Calculated properties

Formula & Space group & Case & Theory & Remark & Result \\
\hline
BaGeSi$_3$O$_9$ & P$\bar{6}$c2, no. 188 & - & r²SCAN & - & dE_g/dP 52.1 meV/GPa; calculated band-gap deformation potential dE_g/d ln V -7.05 eV; calculated logarithmic volume derivative of the minimum direct bandgap -7.48 eV; incompressibility K 135 GPa \\
SrCa$_2$Ag$_3$ & P4/mmm, no. 123 & - & r²SCAN & - & volume-specific absorption cross-section σ$_{abs}$/V of a small sphere in H₂O (400–700 nm) 39 μm²/μm³; volume-specific absorption cross-section σ$_{abs}$/V of a small sphere in H₂O (700–1350 nm) 10 μm²/μm³ \\
Ru$_3$WNi$_2$Cu$_2$Al$_8$ & Fmmm, no. 69 & - & PBEsol & - & atomic volume 13.1 Å3/atom \\
HfZrPt$_{12}$In$_2$ & I4/mmm, no. 139 & under biaxial strain of +1.5% in the (110) plane & PBEsol & - & calculated band gap 0.00 eV \\
AgAl$_3$As$_2$Te$_2$ & P$\bar{4}$m2, no. 115 & Ni substitutional on Al (Ni$_\text{Al}$), Wyckoff 1d, x = 0, y = 0, z = 0.5, most favourable chemical potentials for this defect & r2SCAN+rVV10 with HSE06 band edges & further charges may be stable & formation energy for E$_F$ in the middle of the band gap 1.01 eV \\
InNbO$_4$ & C2/m, no. 12 & (001) surface plane, 13.3 Å thick & HSE06 & - & calculated band gap 4.41 eV \\
PtVSe5 & Cmcm, #63 & - & r2SCAN+rVV10 & - & lightness (L*) 73; CIELAB a* -1; b* coordinate in CIELAB colour space -3; metric chroma C*$_{ab}$ 3 \\
Ag$_2$PtF$_6$ & P4$_2$/mnm, no. 136 & - & r²SCAN & - & Pt–F nearest-neighbor distance 1.96 angstrom; Ag–F nearest-neighbor distance 2.36 angstrom \\
WMo$_2$S$_6$ & P$\bar{6}$m2, no. 187 & - & r2SCAN+rVV10 & - & Mo–S nearest-neighbor distance 2.40 angstrom; W–S nearest-neighbor distance 2.41 angstrom \\
PbCdF$_4$ & P4/mmm, no. 123 & under 5 GPa & r²SCAN & - & direction-averaged hole mass m$_h$ (harmonic mean) 2.223 mₑ \\
Sr3ErRhO6 & R-3c & - & HSE06 & 4f levels left out & calculated E$_g$ (direct) 4.17 eV \\
YRhIn$_5$ & P4/mmm, no. 123 & - & r²SCAN & - & unscreened free-carrier plasma energy ħω_p 4.89 eV; smallest eigenvalue of the unscreened plasma frequency tensor 4.14 eV; lowest bulk plasmon energy 12.37 eV; plasmonic FOM (−Re ε/Im ε) at 633 nm 0.05; total solar absorptance of an opaque surface 39 %; T$_{vis}$ of a 10 nm film 18 % \\
Cu$_2$AgZn & P4/mmm, no. 123 & - & r2SCAN+rVV10 & doubtful & Fermi velocity averaged over the Fermi surface 10.79 10⁵ m/s \\
BaPd3S4 & Pm-3n & - & r²SCAN & - & volume-specific absorption cross-section σ$_{abs}$/V of a small sphere in H₂O (400–700 nm) 18 μm²/μm³; volume-specific absorption cross-section σ$_{abs}$/V of a small sphere in H₂O (700–1350 nm) 5.3 μm²/μm³ \\
Cd$_4$Sb$_4$AsP$_3$ & C2, no. 5 & temperature: 600, bands: hse06, carriers: electrons, doping: 19 & phonons at Γ and the response to a field (r2SCAN) & - & ε$_s$ (AMSET input) 13.5; effective polar phonon frequency in energy units 16 meV \\
In$_3$Ga$_5$Se$_5$S$_3$ & P3m1, no. 156 & - & r2SCAN+D3(BJ) & without LO-TO splitting & ω$_{max}$(Γ) 321 1/cm \\